Task: estimate the DFT (r2SCAN) result for Cu2GaFeO4 [P-6m2].
Answer: conventional cell volume 177.6 Å³ and number of formula units Z 2

Task: estimate the r²SCAN+D4 result for Bi4TeS2 [R-3m].
Answer: conventional cell volume (hexagonal axes, 21 atoms) 642.4 Å³

Task: estimate the DFT (r2SCAN) result for tetragonal CaY2H6 [I4/mmm].
Answer: conventional cell volume 218.0 Å³ and number of formula units Z 2

Task: estimate the r²SCAN+U result for monoclinic MgNi2(BO3)2 [P2/m].
Answer: conventional cell volume (Z = 2) 202.2 Å³ and volume per atom 9.190 Å³

Task: estimate the DFT (PBEsol) result for rhombohedral LaPt2Ga [R-3m].
Answer: conventional cell volume (hexagonal axes) 243.8 Å³, number of atoms in the cell 12 and volume per atom 20.32 Å³

Task: estimate the r²SCAN+rVV10 result for tetragonal Fr4Sr3CaBi4 [P-42m].
Answer: conventional cell volume 586.1 Å³, number of formula units Z 1 and volume per atom 48.84 Å³

Task: estimate the r²SCAN+rVV10 result for triclinic C12H10Br4Hg2N4 [P-1].
Answer: conventional cell volume (32 atoms) 434.2 Å³

Q: What does DFT (PBE) give for TaNiSi [Pnma]?
A: The conventional cell volume is 162.5 Å³ and the number of atoms in the cell is 12.

Task: estimate the r²SCAN+rVV10 result for monoclinic bismuth disulfide [C2/m].
Answer: conventional cell volume 320.1 Å³ and number of atoms in the cell 12

Task: estimate the DFT (PBEsol) result for monoclinic ordered W0.5Mo0.5Al [Pm].
Answer: conventional cell volume (4 atoms) 59.88 Å³

Task: estimate the DFT (r2SCAN) result for hexagonal MoRuP [P-62m].
Answer: conventional cell volume (9 atoms) 121.9 Å³

Task: estimate the DFT (PBEsol) result for beta-molybdenum digermanide.
Answer: conventional cell volume 89.00 Å³ and number of atoms in the cell 6

Q: What does r²SCAN+rVV10 give for ScS2 [P-1]?
A: The conventional cell volume is 119.3 Å³, the number of atoms in the cell is 6 and the volume per atom is 19.88 Å³.

Task: estimate the PET-OMat-S (machine-learned potential) result for CeIrSb [Pnma].
Answer: conventional cell volume (Z = 4) 266.4 Å³

Task: estimate the BLYP result for tetragonal HfTaIn4 [P4/mmm].
Answer: conventional cell volume 145.3 Å³, number of formula units Z 1 and volume per atom 24.22 Å³

Task: estimate the MACE-MPA-0 (machine-learned potential) result for Ba2FeCd [R3m].
Answer: conventional cell volume (hexagonal axes, 12 atoms) 502.5 Å³

Task: estimate the r²SCAN+rVV10 result for rhombohedral MgMnN2 [R-3m].
Answer: conventional cell volume (hexagonal axes) 107.8 Å³, number of formula units Z 3 and volume per atom 8.980 Å³

Q: What does r²SCAN+rVV10 give for cubic Fr2NaGdI6 [Fm-3m]?
A: The conventional cell volume is 1806 Å³ and the number of atoms in the cell is 40.

Task: estimate the DFT (r2SCAN) result for Sc5Si2S3 [Cmmm].
Answer: conventional cell volume 357.8 Å³ and number of atoms in the cell 20

Q: What does r²SCAN+rVV10 give for tetragonal Hf2ZnNi3Al2 [P-4m2]?
A: The conventional cell volume is 113.0 Å³ and the number of formula units Z is 1.

Q: What does SevenNet-l3i5 (machine-learned potential) give for tetragonal Ba2ZrRuO6 [P4/mmm]?
A: The conventional cell volume (10 atoms) is 143.7 Å³ and the volume per atom is 14.37 Å³.

Q: What does r²SCAN+rVV10 give for hexagonal GdHBrCl [P-6m2]?
A: The conventional cell volume (8 atoms) is 170.3 Å³.

Task: estimate the PET-MAD-S 1.6 (machine-learned potential) result for PbMgSSe [P3m1].
Answer: conventional cell volume 365.0 Å³ and number of formula units Z 3

Task: estimate the PET-OMat-S (machine-learned potential) result for orthorhombic La4Pt2CuAg5 [Fmm2].
Answer: conventional cell volume (48 atoms) 1159 Å³